[HSE06 hybrid DFT] RuNi7 in Fm-3m (remark: without LO-TO splitting): top optical phonon = 284 cm⁻¹